DFT results

1. C$_7$H$_8$N$_4$ (P2$_1$2$_1$2, orthorhombic): r2SCAN+rVV10 shear elastic modulus 3.6 GPa, elastic modulus 10.0 GPa, Poisson's ratio ν 0.37, volumetric mass density 1.46 g cm⁻³, hydrostatic bulk modulus 12.0 GPa, universal elastic anisotropy index 3.6
2. YMg4Ni (Pmma): r²SCAN shear elastic modulus 28.3 GPa, elastic modulus 72.0 GPa, Poisson's ratio ν 0.27, volumetric mass density 3.16 g cm⁻³, hydrostatic bulk modulus 52.2 GPa, universal elastic anisotropy index 2.6
3. Rh5Zn2SiB2 (P4/mbm): r²SCAN shear elastic modulus 91.4 GPa, elastic modulus 243 GPa, Poisson's ratio ν 0.33, volumetric mass density 9.57 g cm⁻³, hydrostatic bulk modulus 238 GPa, universal elastic anisotropy index 0.25
4. CuMoTi$_2$ (P4/mmm, tetragonal): r²SCAN shear elastic modulus 40 GPa, elastic modulus 111 GPa
5. aluminium phosphate (AlPO$_4$) (I4$_1$, tetragonal): r²SCAN shear elastic modulus 15 GPa, elastic modulus 38 GPa; vs lab value: AlPO4 (berlinite, P3121): shear modulus = 33 GPa (298 K, isotropic average, constant electric field)
6. Al$_2$MgN$_4$Si (I-42m, tetragonal): r2SCAN+rVV10 shear elastic modulus 120 GPa, elastic modulus 300 GPa
7. perovskite KCuF3 (I4/mcm): r²SCAN shear elastic modulus 31.3 GPa, elastic modulus 80.6 GPa, Poisson's ratio ν 0.29, volumetric mass density 4.00 g cm⁻³, hydrostatic bulk modulus 60.1 GPa, universal elastic anisotropy index 0.23
8. Co7Ir3 (Amm2): r²SCAN shear elastic modulus 111 GPa, elastic modulus 284 GPa, Poisson's ratio ν 0.28, volumetric mass density 13.6 g cm⁻³, hydrostatic bulk modulus 214 GPa, universal elastic anisotropy index 1.1
9. C$_{16}$H$_{10}$N$_4$ (C2, monoclinic): r2SCAN+rVV10 shear elastic modulus 6.4 GPa, elastic modulus 16.8 GPa, Poisson's ratio ν 0.31, volumetric mass density 1.55 g cm⁻³, hydrostatic bulk modulus 14.2 GPa, universal elastic anisotropy index 1.7
10. RhSn$_4$ (I4$_1$/acd, tetragonal): r²SCAN shear elastic modulus 36.0 GPa, elastic modulus 93.0 GPa, Poisson's ratio ν 0.29, volumetric mass density 8.26 g cm⁻³, hydrostatic bulk modulus 73.7 GPa, universal elastic anisotropy index 0.12
11. O$_6$ThZr$_2$ (C2/m, monoclinic): r²SCAN shear elastic modulus 58 GPa, elastic modulus 154 GPa
12. RhTi$_2$W$_2$ (I4/mmm, tetragonal): r²SCAN shear elastic modulus 105 GPa, elastic modulus 274 GPa, Poisson's ratio ν 0.30, volumetric mass density 12.2 g cm⁻³, hydrostatic bulk modulus 226 GPa, universal elastic anisotropy index 0.05
13. Be$_4$Se$_5$Zn (I-4, tetragonal): r²SCAN shear elastic modulus 50 GPa, elastic modulus 123 GPa
14. Ta3RhIr2 (P4/mmm): r²SCAN shear elastic modulus 106 GPa, elastic modulus 282 GPa, Poisson's ratio ν 0.33, volumetric mass density 18.1 g cm⁻³, hydrostatic bulk modulus 281 GPa, universal elastic anisotropy index 0.90
15. Y6As3P2S (C2/m): r²SCAN shear elastic modulus 61.7 GPa, elastic modulus 150 GPa, Poisson's ratio ν 0.21, volumetric mass density 5.02 g cm⁻³, hydrostatic bulk modulus 87.4 GPa, universal elastic anisotropy index 0.41
16. Bi$_3$CaPd$_{12}$ (P4/mmm, tetragonal): r²SCAN shear elastic modulus 43.8 GPa, elastic modulus 118 GPa, Poisson's ratio ν 0.35, volumetric mass density 11.7 g cm⁻³, hydrostatic bulk modulus 133 GPa, universal elastic anisotropy index 0.19